Calculated properties

According to DFT-PBEsol, Sr2Rh3Mg (space group R-3m) (remark: doubtful: the average over energy may be far from the value at the Fermi level itself, and can even change the other way) has a mean density of states in a window of roughly ±0.4 eV centred on EF of 0.946 states/eV per atom. According to DFT (r2SCAN), SrCa3V2O8 (space group Amm2) has a mean density of states in a window of roughly ±0.4 eV centred on EF of 0.249 states/eV per atom, a spin polarization near the Fermi level of 93.71 % and a max. atomic spin moment ms of 1.015 μB. According to HSE06+D3(BJ), W3TiS6Te2 (space group Imm2) has a mean density of states in a window of roughly ±0.4 eV centred on EF of 0.171 states/eV per atom. At the DFT (r2SCAN) level, Se substituting for S (4-fold site) in BaCo2S3 (space group Cmcm) (1 in 12) shows a mean density of states in a window of roughly ±0.4 eV centred on EF of 0.447 states/eV per atom, a spin polarization near the Fermi level of -61.90 %, a net spin magnetic moment per cell of 23.89 μB and a max. atomic spin moment ms of 2.345 μB. According to DFT (r2SCAN), Al replacing Mg (site 1 of 3) in SrMg6Ga2 (space group P4/mmm) (1 out of 24) has a mean density of states in a window of roughly ±0.4 eV centred on EF of 0.361 states/eV per atom. At the r2SCAN+D3(BJ)-ATM level, Nb5Si3 (space group I4/mcm) (at 8 GPa) shows a mean density of states in a window of roughly ±0.4 eV centred on EF of 0.378 states/eV per atom. According to DFT-PBEsol, Zr2PdSi2 (space group P4/mbm) has a mean density of states in a window of roughly ±0.4 eV centred on EF of 0.416 states/eV per atom. According to WC, ScB12 (space group Fm-3m) has a mean density of states in a window of roughly ±0.4 eV centred on EF of 0.080 states/eV per atom.